DFT results

SnAg2BaS4 (space group I222) was studied in SevenNet-l3i5 (machine-learned potential), where its unit cell volume equals 418.6 Å³ and its number of formula units Z equals 2.